With G₀W₀@PBEsol, we obtain for Ti₃Pt (Pm-3n, cubic) (start: PBEsol) a lifetime of electrons at 2 eV by G0W0 from PBEsol of 3.39 fs, an inelastic mean free path of electrons at 2 eV by G0W0 from PBEsol of 0.8 nm, a lifetime of holes at 2 eV by G0W0 from PBEsol of 1.9 fs, an inelastic mean free path of holes at 2 eV by G0W0 from PBEsol of 0.7 nm and an inelastic mean free path of electrons at 5 eV by G0W0 from PBEsol of 0.4 nm.